Simulation summary

SrRhF6 (space group R-3) by SevenNet-l3i5 (machine-learned potential) → cell volume V (hexagonal axes) 401.6 Å³, number of atoms in the cell 24
CdI2-type GeI2 (space group P-3m1) by r2SCAN+rVV10 → cell volume V (Z = 1) 106.9 Å³, volume per atom 35.65 Å³
Rb3NbTe4 (space group I-43m) by r2SCAN+rVV10 → cell volume V (16 atoms) 665.8 Å³
La2HfZrGe2 (space group Immm) by r2SCAN+D3(BJ)-ATM+SOC → cell volume V 299.4 Å³, number of formula units Z 2
PbZn3Se2Te2 (space group Cm) by hybrid DFT (HSE06) → cell volume V 472.9 Å³, number of atoms in the cell 16, volume per atom 29.55 Å³
Rh6CuNiAl4 (space group I4/mmm) by hybrid DFT (HSE06) → cell volume V 312.0 Å³, number of formula units Z 2
Na2BaNp2O7 (space group I4/mmm) by DFT (r2SCAN) → cell volume V 373.9 Å³, number of formula units Z 2
chromium monoboride (space group P63/mmc) by MS0 → cell volume V 35.77 Å³, number of formula units Z 2
LiCu3In2 (space group P-3m1) by MACE-MPA-0 (machine-learned potential) → cell volume V (Z = 2) 225.0 Å³
YSc2AlN4 (space group P2/m) by DFT (PBE) → cell volume V 93.89 Å³, number of atoms in the cell 8
Ir2NbMoO8 (space group Pm) by PET-OMat-S (machine-learned potential) → cell volume V (12 atoms) 138.9 Å³, volume per atom 11.58 Å³
La3(TeO6)(BO3) (space group P63) by DFT (r2SCAN) → cell volume V (Z = 2) 392.6 Å³